Simulation summary

crystal, system, functional, harmonic average of the effective mass of holes over crystal directions [mₑ], E(ε) − E(0) [meV atom⁻¹], applied uniaxial stress (σ > 0 for tension) [GPa]
rutile MgF2, +1% uniaxial strain parallel to [001], PBE+D3(BJ), 3.024, 0.425, 1.601